formula; symmetry; case; theory; remark; mean electron effective mass [m_e]
LaGaTeSe; Pm; superlattice with 2/2 periodicity; TPSS; doubtful; 0.59
Li₄Sn₃Se₈; R3̄m; -; DFT-r2SCAN; -; 0.47